- FeNiB2 (space group Pmc21): PET-OMAD-S (machine-learned potential) cell volume V 61.40 Å³, number of formula units Z 2